First-principles data

crystal, space group, system, method, remark, result
KAl(CO3)2, R-3, -, DFT-HSE06, -, theoretical Eg 6.78 eV
CaCuW2O8, P-1, -, DFT-HSE06, -, theoretical Eg (direct) 3.74 eV; theoretical band-gap energy (incl. SOC) 3.60 eV
CaPdGa4, Pmma, -, DFT-r2SCAN, -, "spectral extent of optical hyperbolicity 0.00 eV; mean ε2 over 800–2500 nm (interband only, no Drude term) 38"
CaCrAmO4, P-1, -, r2SCAN+U, -, E above hull 46 meV/atom; density 7.57 g/cm3; heat of formation with spin-orbit effects included -2.985 eV atom⁻¹
Cu2CdSnSe2S2, C2, -, DFT-r2SCAN, -, E above hull 16 meV/atom; E_coh 3.37 eV atom⁻¹; density 5.28 g/cm3; heat of formation with spin-orbit effects included -0.485 eV atom⁻¹
baddeleyite (ZrO2), -, Cl(O)-Ca(Zr) associate, DFT-r2SCAN, the host may rearrange around Ca_Zr–Cl_O(+1), metastable (+1/0) thermodynamic transition level above the valence band edge 0.61 eV
Au2Al2Se3Te, C2, -, SevenNet-0+D3(BJ) (machine-learned potential), doubtful: it relaxed to a cell whose proportions differ from the given one's by over 8%, bulk modulus B 52 GPa
Li2CdSnS4, Pmn21, -, DFT-r2SCAN, -, elastic stiffness constant C11 76.2 GPa; elastic stiffness constant C12 29.5 GPa; elastic stiffness constant C13 25.3 GPa; elastic stiffness constant C22 54.6 GPa; elastic stiffness constant C23 23.5 GPa; elastic stiffness constant C33 71.3 GPa